Compound  Case  Functional  μ_spin(q = +1) [μ_B]  μ_spin(q = 0) [μ_B]  μ_spin(q = -2) [μ_B]
monoclinic HfO₂  Si–Si complex (Si_Hf–Si_Hf)  HSE06  1  0  0